First-principles data

r2SCAN meta-GGA run on V2Rh5Si (Pbam) finished: net spin moment = 0.00 μB per atom
r2SCAN meta-GGA run on Ca2NpTcN5 (Cmc2_1) finished: net spin moment = 0.00 μB per atom